ScTi2PtN [#140] by PBEsol+DMFT => Sommerfeld coefficient γ 5.185 mJ/(mol K²)
Co3Si [#194] by PBEsol+DMFT => Sommerfeld coefficient γ 18.960 mJ/(mol K²)
YFeSi [#129], (100) surface plane, 10.0 Å thick film by PBEsol+DMFT => Sommerfeld coefficient γ 21.645 mJ/(mol K²)
YCo [#63], in the YAl lattice by PBEsol+DMFT => Sommerfeld coefficient γ 12.730 mJ/(mol K²)
Sc3RuGa2Zn3 [#189] by PBEsol+DMFT => Sommerfeld coefficient γ 20.457 mJ/(mol K²)
YNi2B2C [I4/mmm], -2.4% biaxial strain in the (100) plane by PBEsol+DMFT => Sommerfeld coefficient γ 6.204 mJ/(mol K²) [measured: unstrained YNi2B2C (I4/mmm): Sommerfeld coefficient = 19.74 mJ/(mol K²) (single crystal, normal state, from 8 T data at 3.5-20 K, heat-pulse thermal relaxation calorimetry)]
WNi3 [R-3m] by PBEsol+DMFT => Sommerfeld coefficient γ 30.116 mJ/(mol K²)
NbAu3 [P63/mmc] by PBEsol+DMFT => Sommerfeld coefficient γ 12.080 mJ/(mol K²)